When Ga5AlN2Sb4 [P3m1] is calculated with DFT (r2SCAN), the ΔE_f is 0.11 eV/atom.
We ran DFT (LDA) on Ti6Nb3Ni2Pd [No. 65] (remark: doubtful: it includes the strain energy of another functional's geometry) and found that its ΔE_f is -0.22 eV/atom.
When Sr3MgCoO6 [No. 15] is calculated with r2SCAN+U, the ΔE_f is -2.59 eV/atom.
When SrSc7As4S4 [No. 166] is calculated with DFT (r2SCAN), the ΔE_f is -1.89 eV/atom.
When Na7YSeS [No. 156] is calculated with DFT (r2SCAN), the ΔE_f is -0.77 eV/atom.
We ran r2SCAN+rVV10 on Mn4SbAs3 [P-6m2] and found that its ΔE_f is -0.38 eV/atom.
We ran r2SCAN+rVV10 on IrSbTe4 [No. 1] and found that its ΔE_f is -0.19 eV/atom.
We ran DFT (r2SCAN) on Pt2AgZn [No. 123] and found that its ΔE_f is -0.34 eV/atom.